Calculated properties

formula & symmetry & case & functional & median phonon group velocity (heat-carrying modes) [km s⁻¹] \\
\hline
monoclinic Sr$_{4}$LaO(BO$_{3}$)$_{3}$ & Cm & for T = 300 K & r2SCAN & 2.4 \\